{"compound": "NiPd(NH3)4(C2O4)2·4H2O", "space_group": "I222, orthorhombic", "method": "r2SCAN+U+rVV10", "n-type DOS effective mass [m0]": 14, "CB effective density of states at 300 K [per cm³]": 1.4e+21, "energy distance to the next-lowest conduction band with the same spin orientation [eV]": 0.01, "energy of the opposite-spin conduction band minimum above the CBM [eV]": 0.00, "hole effective mass [m0]": 12, "hole density-of-states effective mass [m0]": 9.8}
{"compound": "Cs2MgBe2Se4", "space_group": "C2/m, monoclinic", "method": "r2SCAN+rVV10", "n-type DOS effective mass [m0]": 0.89, "CB effective density of states at 300 K [per cm³]": 2.1e+19, "energy separation between the two lowest conduction bands [eV]": 0.34, "hole effective mass [m0]": 0.93, "hole density-of-states effective mass [m0]": 3.5, "effective density of states in the valence band at 300 K [per cm³]": 1.7e+20}
{"compound": "C11H16Cl3N5Pd", "space_group": "P-1, triclinic", "method": "r2SCAN+rVV10", "n-type DOS effective mass [m0]": 4.9, "CB effective density of states at 300 K [per cm³]": 2.7e+20, "energy separation between the two lowest conduction bands [eV]": 0.01, "hole effective mass [m0]": 18, "hole density-of-states effective mass [m0]": 13, "effective density of states in the valence band at 300 K [per cm³]": 1.1e+21}
{"compound": "CaMg2SnCl8", "space_group": "P2/m, monoclinic", "method": "r2SCAN+rVV10", "n-type DOS effective mass [m0]": 4.8, "CB effective density of states at 300 K [per cm³]": 2.6e+20, "energy separation between the two lowest conduction bands [eV]": 0.12, "hole effective mass [m0]": 1.2, "hole density-of-states effective mass [m0]": 2.3, "effective density of states in the valence band at 300 K [per cm³]": 8.9e+19}
{"compound": "Bi3InMo2O12", "space_group": "C2/c, monoclinic", "method": "r2SCAN", "n-type DOS effective mass [m0]": 5.1, "CB effective density of states at 300 K [per cm³]": 2.9e+20, "energy separation between the two lowest conduction bands [eV]": 0.00, "hole effective mass [m0]": 3.4, "hole density-of-states effective mass [m0]": 5.4, "effective density of states in the valence band at 300 K [per cm³]": 3.1e+20}
{"compound": "ordered Rb0.5Li0.5SrBr3", "space_group": "R3, rhombohedral", "method": "r2SCAN+rVV10", "n-type DOS effective mass [m0]": 0.38, "CB effective density of states at 300 K [per cm³]": 5.8e+18, "energy separation between the two lowest conduction bands [eV]": 1.21, "hole effective mass [m0]": 7.5, "hole density-of-states effective mass [m0]": 16, "effective density of states in the valence band at 300 K [per cm³]": 1.7e+21}
{"compound": "Ba2OSe", "space_group": "P4/nmm, tetragonal", "method": "r2SCAN+rVV10", "n-type DOS effective mass [m0]": 0.51, "CB effective density of states at 300 K [per cm³]": 9.2e+18, "energy separation between the two lowest conduction bands [eV]": 0.58, "hole effective mass [m0]": 1.3, "hole density-of-states effective mass [m0]": 5.3, "effective density of states in the valence band at 300 K [per cm³]": 3.1e+20}
{"compound": "SrCaMgSi2O7", "space_group": "P21", "method": "r2SCAN", "n-type DOS effective mass [m0]": 0.48, "CB effective density of states at 300 K [per cm³]": 8.2e+18, "energy separation between the two lowest conduction bands [eV]": 1.54, "hole effective mass [m0]": 4.7, "hole density-of-states effective mass [m0]": 8.4, "effective density of states in the valence band at 300 K [per cm³]": 6.1e+20}
{"compound": "TlNb2PS10", "space_group": "Pc, monoclinic", "method": "r2SCAN+rVV10", "n-type DOS effective mass [m0]": 3.6, "CB effective density of states at 300 K [per cm³]": 1.7e+20, "energy separation between the two lowest conduction bands [eV]": 0.00, "hole effective mass [m0]": 2.4, "hole density-of-states effective mass [m0]": 4.9, "effective density of states in the valence band at 300 K [per cm³]": 2.7e+20}
{"compound": "Rb3Tb2YO6", "space_group": "C2/m", "method": "r2SCAN", "n-type DOS effective mass [m0]": 1.3, "CB effective density of states at 300 K [per cm³]": 3.8e+19, "energy separation between the two lowest conduction bands [eV]": 0.92, "hole effective mass [m0]": 2.4, "hole density-of-states effective mass [m0]": 8.0, "effective density of states in the valence band at 300 K [per cm³]": 5.7e+20}
{"compound": "LiScVF6", "space_group": "P42nm, tetragonal", "method": "r2SCAN+U", "n-type DOS effective mass [m0]": 6.9, "CB effective density of states at 300 K [per cm³]": 4.6e+20, "energy distance to the next-lowest conduction band with the same spin orientation [eV]": 0.00, "energy of the opposite-spin conduction band minimum above the CBM [eV]": 0.04, "hole effective mass [m0]": 48, "hole density-of-states effective mass [m0]": 13}
{"compound": "NiFeCl5", "space_group": "C2/c, monoclinic", "method": "r2SCAN+U+rVV10", "n-type DOS effective mass [m0]": 2.2, "CB effective density of states at 300 K [per cm³]": 8e+19, "energy distance to the next-lowest conduction band with the same spin orientation [eV]": 0.08, "energy of the opposite-spin conduction band minimum above the CBM [eV]": 1.07, "hole effective mass [m0]": 2.1, "hole density-of-states effective mass [m0]": 3.1}
{"compound": "Ba6Sc2W3O18", "space_group": "R-3m, rhombohedral", "method": "r2SCAN", "n-type DOS effective mass [m0]": 8.9, "CB effective density of states at 300 K [per cm³]": 6.7e+20, "energy separation between the two lowest conduction bands [eV]": 0.01, "hole effective mass [m0]": 4.0, "hole density-of-states effective mass [m0]": 6.6, "effective density of states in the valence band at 300 K [per cm³]": 4.2e+20}
{"compound": "Mg3In2S6", "space_group": "P3m1, trigonal", "method": "r2SCAN+rVV10", "n-type DOS effective mass [m0]": 0.30, "CB effective density of states at 300 K [per cm³]": 4e+18, "energy separation between the two lowest conduction bands [eV]": 0.50, "hole effective mass [m0]": 3.0, "hole density-of-states effective mass [m0]": 7.3, "effective density of states in the valence band at 300 K [per cm³]": 5e+20}
{"compound": "RbYPuBr6", "space_group": "P-31c, trigonal", "method": "r2SCAN+rVV10", "n-type DOS effective mass [m0]": 6.7, "CB effective density of states at 300 K [per cm³]": 4.3e+20, "energy distance to the next-lowest conduction band with the same spin orientation [eV]": 0.00, "energy of the opposite-spin conduction band minimum above the CBM [eV]": 0.13, "hole density-of-states effective mass [m0]": 20, "effective density of states in the valence band at 300 K [per cm³]": 2.3e+21}
{"compound": "CsNaSiH6", "space_group": "P312", "method": "r2SCAN", "n-type DOS effective mass [m0]": 0.46, "CB effective density of states at 300 K [per cm³]": 7.9e+18, "energy separation between the two lowest conduction bands [eV]": 1.55, "hole effective mass [m0]": 2.1, "hole density-of-states effective mass [m0]": 3.2, "effective density of states in the valence band at 300 K [per cm³]": 1.5e+20}
{"compound": "RbBeMnS3", "space_group": "Cmcm", "method": "r2SCAN", "n-type DOS effective mass [m0]": 6.0, "CB effective density of states at 300 K [per cm³]": 3.7e+20, "energy distance to the next-lowest conduction band with the same spin orientation [eV]": 0.00, "hole effective mass [m0]": 1.3, "hole density-of-states effective mass [m0]": 4.5, "effective density of states in the valence band at 300 K [per cm³]": 2.4e+20}
{"compound": "Na3Ce2TiS6", "space_group": "C2/m, monoclinic", "method": "r2SCAN", "n-type DOS effective mass [m0]": 4.7, "CB effective density of states at 300 K [per cm³]": 2.5e+20, "energy distance to the next-lowest conduction band with the same spin orientation [eV]": 0.03, "hole density-of-states effective mass [m0]": 27, "effective density of states in the valence band at 300 K [per cm³]": 3.5e+21, "E(VB) − E(VB−1) in the spin channel of the valence-band maximum [eV]": 0.02}
{"compound": "Lu3BiO3", "space_group": "C2/m", "method": "r2SCAN", "n-type DOS effective mass [m0]": 6.7, "CB effective density of states at 300 K [per cm³]": 4.3e+20, "energy separation between the two lowest conduction bands [eV]": 0.46, "hole effective mass [m0]": 0.26, "hole density-of-states effective mass [m0]": 1.3, "effective density of states in the valence band at 300 K [per cm³]": 3.6e+19}
{"compound": "Y6TeO12", "space_group": "R-3, rhombohedral", "method": "r2SCAN", "n-type DOS effective mass [m0]": 0.89, "CB effective density of states at 300 K [per cm³]": 2.1e+19, "energy separation between the two lowest conduction bands [eV]": 1.80, "hole effective mass [m0]": 4.4, "hole density-of-states effective mass [m0]": 12, "effective density of states in the valence band at 300 K [per cm³]": 1.1e+21}
{"compound": "ZnSc2O4", "space_group": "Fd-3m", "method": "r2SCAN", "n-type DOS effective mass [m0]": 0.48, "CB effective density of states at 300 K [per cm³]": 8.4e+18, "energy separation between the two lowest conduction bands [eV]": 0.54, "hole effective mass [m0]": 1.9, "hole density-of-states effective mass [m0]": 5.4, "effective density of states in the valence band at 300 K [per cm³]": 3.1e+20}
{"compound": "RbSb3Se5", "space_group": "Pnma, orthorhombic", "method": "r2SCAN+rVV10", "n-type DOS effective mass [m0]": 0.74, "CB effective density of states at 300 K [per cm³]": 1.6e+19, "energy separation between the two lowest conduction bands [eV]": 0.00, "hole effective mass [m0]": 1.4, "hole density-of-states effective mass [m0]": 2.3, "effective density of states in the valence band at 300 K [per cm³]": 8.5e+19}
{"compound": "Fr2AgScF6", "space_group": "Fm-3m, cubic", "method": "r2SCAN", "n-type DOS effective mass [m0]": 0.52, "CB effective density of states at 300 K [per cm³]": 9.5e+18, "energy separation between the two lowest conduction bands [eV]": 1.41, "hole effective mass [m0]": 4.7, "hole density-of-states effective mass [m0]": 22, "effective density of states in the valence band at 300 K [per cm³]": 2.7e+21}
{"compound": "double perovskite Ca2ScNbO6", "method": "r2SCAN", "n-type DOS effective mass [m0]": 1.1, "CB effective density of states at 300 K [per cm³]": 2.9e+19, "energy separation between the two lowest conduction bands [eV]": 0.04, "hole effective mass [m0]": 5.1, "hole density-of-states effective mass [m0]": 9.3, "effective density of states in the valence band at 300 K [per cm³]": 7.2e+20}